First-principles data

Ba2V(BO3)2 [C2/m, monoclinic] by r2SCAN+U => per-atom electron population of the occupied O(2p) states 5.0, DOS-weighted average of E − E_VBM over occupied O 2p states -4.99 eV
(001)-oriented Zn2SiO4 surface [I-42d, tetragonal], outermost layer 2 O, subsurface half a layer of Zn and Si, from the bulk band edges by DFT (r2SCAN) => surface ionization energy 7.64 eV
LiAlSi2O6 [P21/c, monoclinic] by DFT (r2SCAN) => Al quadrupolar coupling constant C_Q (absolute value) 1.78 MHz, highest Al NQR frequency 0.495 MHz
TaAu3 [P-6m2, hexagonal] by DFT (r2SCAN) => computed energy gap including spin-orbit interaction 0.00 eV
CsCu2Se2 [I4/mmm, tetragonal] by DFT (r2SCAN) => mean Cs Bader volume 34.3 Å3, mean Cu Bader volume 13.7 Å3, mean Se Bader volume 29.3 Å3
Sc2MnCo2 [Immm, orthorhombic] by DFT (r2SCAN) => density of electronic states at ε_F 0.71 per eV per atom
C28H18P6 [P-1, triclinic] by rVV10 (remark: doubtful: it relaxed to a cell whose proportions differ from the given one's by over 8%) => ΔE_f 0.11 eV/atom
Mg2Au3Zn4 [C2/m, monoclinic] by DFT (r2SCAN) => mean Mg Bader volume 5.6 Å3, mean Au Bader volume 23.9 Å3, mean Zn Bader volume 15.0 Å3
TaNbCSe2, 2D sheet, 180°-twisted bilayer, Se-on-C stacking by r2SCAN+D3(BJ) => DOS within ~0.2 eV of E_F 0.224 states/eV per atom, binding energy per unit area between the two layers 0.504 J/m^2
La3Pd4Zn4 [Immm, orthorhombic] by r2SCAN, harmonic => lowest zone-center optical phonon frequency from r2SCAN (imaginary modes shown as negative) 47 cm⁻¹, max. phonon frequency at q = 0 (r2SCAN, without NAC) 186 cm⁻¹, lowest phonon frequency at cell-doubling wave vectors from r2SCAN (negative values denote imaginary modes) 23 cm⁻¹, phonon ω_min (r2SCAN, negative if imaginary, else 0) 0 cm⁻¹, maximum phonon frequency (r2SCAN) 200 cm⁻¹, ⟨ω_ph⟩ (r2SCAN) 108 cm⁻¹
Ge2SeS [Pmc21, orthorhombic], absolute temperature 300 K by r2SCAN+rVV10 => phonon thermal conductivity 4.8 W m-1 K-1, κ_L (isotopically pure) 5.0 W m-1 K-1, polycrystalline lattice thermal conductivity (100 nm grain size) 3.5 W m-1 K-1, phonon thermal diffusivity 2.8 mm²/s, C_V 1.75 MJ/(m³ K), heat-capacity-weighted phonon–phonon linewidth in per cent of frequency 1.2
Pt2CuAu [R-3m, rhombohedral] by DFT (r2SCAN) => density of electronic states at ε_F 0.43 per eV per atom
RbDy(CO3)2 [C2/c, monoclinic] by DFT (r2SCAN) => m_e* 1.20 m0
chalcopyrite TlCuS2 by DFT (r2SCAN) => ratio of bulk to shear moduli (K/G) 2.76, longitudinal speed of sound 3.93 km/s, v_t 1.94 km/s, average speed of sound 2.18 km/s, Θ_D 231 K, lower limit of lattice thermal conductivity 0.55 W m-1 K-1
KIF2 [P63/mmc, hexagonal] by HSEsol => lowest Γ-point phonon frequency excluding acoustic modes (imaginary reported as negative) -28.18 cm⁻¹
LiCe2Br6 [C2/m, monoclinic] by r2SCAN+rVV10 => saturation magnetization 0.13 T